Zr$_2$V$_3$Ir in P6$_3$/mmc
functional: DFT (r2SCAN)
calculated density: 8.85 g cm⁻³
cohesive energy (E$_{coh}$): 5.87 eV atom⁻¹
D(E$_F$): 0.76 per eV per atom

Th$_2$Bi in I4/mmm
functional: r2SCAN+rVV10
calculated density: 11.79 g cm⁻³
cohesive energy (E$_{coh}$): 5.65 eV atom⁻¹
D(E$_F$): 0.71 per eV per atom

CdIr$_3$Sb$_3$S$_5$ in R3
functional: r2SCAN+rVV10
calculated density: 8.81 g cm⁻³
energy relative to competing phases: 277 meV atom⁻¹
cohesive energy (E$_{coh}$): 4.32 eV atom⁻¹
D(E$_F$): 0.55 per eV per atom

BaCaGd₂O₅ in #63
functional: DFT-PBE
calculated density: 6.50 g cm⁻³
energy relative to competing phases: 27 meV atom⁻¹
cohesive energy (E$_{coh}$): 6.10 eV atom⁻¹

BaPb$_3$ in P6$_3$/mmc
functional: r2SCAN+rVV10
calculated density: 9.40 g cm⁻³
energy relative to competing phases: -15 meV atom⁻¹
cohesive energy (E$_{coh}$): 3.38 eV atom⁻¹
D(E$_F$): 0.42 per eV per atom
lab value: BaPb3 (Mg3In type, R-3m): density = 9.62 g/cm³ (single crystal, X-ray density, single-crystal X-ray diffraction)

calcite calcium carbonate
functional: r2SCAN+rVV10
calculated density: 2.75 g cm⁻³
energy relative to competing phases: 10 meV atom⁻¹
cohesive energy (E$_{coh}$): 6.17 eV atom⁻¹
lab value: density = 2.71 g/cm³ (calcite, 298 K), cohesive energy = 2849.3 kJ/mol (298 K, standard enthalpy of atomisation)

Rb$_2$GeOS$_2$ in C2/m
functional: r2SCAN+rVV10
calculated density: 3.29 g cm⁻³
energy relative to competing phases: 11 meV atom⁻¹
cohesive energy (E$_{coh}$): 3.87 eV atom⁻¹

Cu$_2$GeSe$_3$ (copper germanium selenide) in P31m
functional: DFT (r2SCAN)
calculated density: 5.54 g cm⁻³
cohesive energy (E$_{coh}$): 3.42 eV atom⁻¹
D(E$_F$): 0.441 per eV per atom
lab value: Cu2GeSe3 (tetragonal): density = 5.63 g/cm³ (calculated from X-ray cell)